Calculations on BaInP (No. 156) with r²SCAN+rVV10 shifted to the HSE06 gap yield a long-wavelength index of refraction of 3.57, an electronic part of the relative permittivity (εel) of 12.7, an index of refraction at 589 nm of 4.00, a double refraction at long wavelengths of 0.032, a Δn at 589 nm of 0.563 and a direct optical absorption onset E_onset at 1 μm⁻¹ of 0.85 eV.

Calculations on CsLaZnTe3 (No. 63) with r²SCAN+rVV10 shifted to the HSE06 gap yield a long-wavelength index of refraction of 2.49, an electronic part of the relative permittivity (εel) of 6.19, an index of refraction at 589 nm of 2.75, a double refraction at long wavelengths of 0.158, a Δn at 589 nm of 0.234 and a direct optical absorption onset E_onset at 1 μm⁻¹ of 2.49 eV.

With r²SCAN+rVV10 shifted to the HSE06 gap, we obtain for CsTcHCl6 (Cm) a long-wavelength index of refraction of 1.85, an electronic part of the relative permittivity (εel) of 3.43, an index of refraction at 589 nm of 1.92, a double refraction at long wavelengths of 0.143, a Δn at 589 nm of 0.168 and a V-number of 15.

Calculations on KTlAg2I4 (No. 23) with r²SCAN+rVV10 shifted to the HSE06 gap yield a long-wavelength index of refraction of 2.19, an electronic part of the relative permittivity (εel) of 4.81, an index of refraction at 589 nm of 2.33, a double refraction at long wavelengths of 0.157, a Δn at 589 nm of 0.180 and a V-number of 11.